NbPt4Ta3 (space group I4/mmm)
functional: r2SCAN
cell volume: 258.1 Å³
number of formula units Z: 2

O20Sn7Ti3 (space group Cmmm)
functional: r2SCANh
cell volume (60 atoms): 688.2 Å³

CuIrSc2V2 (space group P4/mmm)
functional: SevenNet-l3i5 (machine-learned potential)
cell volume: 98.18 Å³
number of formula units Z: 1

Ag2F6Se (space group C2/m)
functional: r2SCAN
cell volume (18 atoms): 262.4 Å³

S3SeTeZn5 (space group R3m)
functional: PBEsol
cell volume (hexagonal axes): 645.2 Å³
number of formula units Z: 3
volume per atom: 21.51 Å³

PtTi2V (space group P4/mmm)
functional: LDA
cell volume (Z = 1): 57.42 Å³

wolframite NiO4W
functional: r2SCAN+U
cell volume (12 atoms): 128.6 Å³

HfS3Se5Zr3 (space group Cm)
functional: SevenNet-0+D3(BJ) (machine-learned potential)
cell volume: 561.5 Å³
number of formula units Z: 2

PbO2 (space group Fm-3m)
functional: PBE
cell volume (12 atoms): 158.0 Å³

GaHf2N (space group P63/mmc)
functional: PBEsol
cell volume (Z = 2): 121.0 Å³

AsB3NP (space group P3m1)
functional: r2SCAN
cell volume: 62.98 Å³
number of atoms in the cell: 6

La3Ni2 (space group I4/mmm)
functional: PBEsol
cell volume (10 atoms): 241.9 Å³

Cl4Sb4Se3Te (space group P3m1)
functional: r2SCAN+D3(BJ)
cell volume: 352.9 Å³
number of atoms in the cell: 12

rock salt MgSe (space group Fm-3m)
functional: r2SCAN+rVV10
cell volume (Z = 4): 161.8 Å³

Co4Nb3Ta (space group Pm)
functional: MACE-MPA-0 (machine-learned potential)
cell volume: 114.9 Å³
number of formula units Z: 1

W3TiC4 (space group Cmmm)
functional: r2SCAN
cell volume (16 atoms): 164.4 Å³